{"compound": "Cl5GeTaY3", "space_group": "P2_1/m", "method": "r2SCAN+rVV10", "unit cell volume (Z = 8) [Å³]": 2008}
{"compound": "Cl6TaTe2", "space_group": "P-1", "method": "r2SCAN+rVV10", "unit cell volume [Å³]": 508.5, "number of atoms in the cell": 18, "volume per atom [Å³]": 28.25}
{"compound": "SSc2Se3Tl2", "space_group": "P3m1", "method": "DFT-r2SCAN", "unit cell volume [Å³]": 202.8, "number of formula units Z": 1}
{"compound": "beta-MoSi2", "space_group": "P6222", "method": "DFT-PBEsol", "unit cell volume (9 atoms) [Å³]": 118.9}
{"compound": "Sr2SbI", "space_group": "R-3m", "method": "DFT-HSE06", "unit cell volume (hexagonal axes, 12 atoms) [Å³]": 484.9, "volume per atom [Å³]": 40.41}
{"compound": "LaCuSb2", "space_group": "P4/nmm", "method": "DFT-PBE", "unit cell volume [Å³]": 201.5, "number of formula units Z": 2}
{"compound": "hexagonal niobium diboride", "method": "BEEF-vdW", "unit cell volume [Å³]": 27.87, "number of atoms in the cell": 3}
{"compound": "Al3Hf2", "space_group": "Fdd2", "method": "BEEF-vdW", "unit cell volume (40 atoms) [Å³]": 726.7, "volume per atom [Å³]": 18.17}
{"compound": "Li2O6SeSi", "space_group": "R3", "method": "DFT-r2SCAN", "unit cell volume (hexagonal axes) [Å³]": 271.1, "number of formula units Z": 3}
{"compound": "Ba2V4Te3O18", "space_group": "C2/c", "method": "DFT-r2SCAN", "unit cell volume (Z = 4) [Å³]": 1652}
{"compound": "Cd4HgSSe4", "space_group": "R3m", "method": "DFT-PBEsol", "unit cell volume (hexagonal axes) [Å³]": 826.6, "number of formula units Z": 3}
{"compound": "K2NpI2Cl4", "space_group": "I4/mmm", "method": "r2SCAN+U", "unit cell volume (18 atoms) [Å³]": 650.3}
{"compound": "AgCl4CsSr", "space_group": "P2_1/m", "method": "r2SCAN+rVV10", "unit cell volume (Z = 2) [Å³]": 421.1}
{"compound": "AuCaCuSi2", "space_group": "F222", "method": "DFT-r2SCAN", "unit cell volume [Å³]": 349.0, "number of atoms in the cell": 20, "volume per atom [Å³]": 17.45}
{"compound": "RaLuCuSe3", "space_group": "Cmcm", "method": "r2SCAN+rVV10", "unit cell volume [Å³]": 614.4, "number of formula units Z": 4}
{"compound": "Mn3Pd4Sn", "space_group": "I4/mmm", "method": "DFT-r2SCAN", "unit cell volume [Å³]": 249.0, "number of formula units Z": 2}
{"compound": "potassium metasilicate", "space_group": "Cmc2_1", "method": "DFT-PBEsol", "unit cell volume (24 atoms) [Å³]": 399.7}
{"compound": "Al5CuMoW", "space_group": "P4/mmm", "method": "DFT-PBE", "unit cell volume [Å³]": 118.5, "number of atoms in the cell": 8}
{"compound": "AlNaSe2", "space_group": "I4/mcm", "method": "PBEsol+D3(BJ)", "unit cell volume (Z = 4) [Å³]": 342.6}
{"compound": "AlAuTi", "space_group": "F-43m", "method": "DFT-r2SCAN", "unit cell volume (Z = 4) [Å³]": 223.4}
{"compound": "lanthanum lutetium oxide", "space_group": "Imma", "method": "DFT-r2SCAN", "unit cell volume [Å³]": 296.5, "number of formula units Z": 4}
{"compound": "TlLaF4", "space_group": "P4/mmm", "method": "PET-MAD-S 1.6 (machine-learned potential)", "unit cell volume [Å³]": 110.0, "number of atoms in the cell": 6, "volume per atom [Å³]": 18.33}
{"compound": "GeO4Si", "space_group": "Cmmm", "method": "DFT-PBEsol", "unit cell volume [Å³]": 103.4, "number of atoms in the cell": 12}
{"compound": "HfSi4Ti", "space_group": "Amm2", "method": "DFT-PBEsol", "unit cell volume [Å³]": 179.1, "number of formula units Z": 2, "volume per atom [Å³]": 14.92}